First-principles data

crystal & symmetry & theory & result \\
\hline
Ca3PbF8 & Pm-3m, #221 & rMS-RPBEl & volume of the conventional unit cell (12 atoms) 184.9 Å³ \\
Li5HgCd4 & P4/mmm, #123 & DFT-r2SCAN & volume of the conventional unit cell 178.2 Å³; number of atoms in the cell 10 \\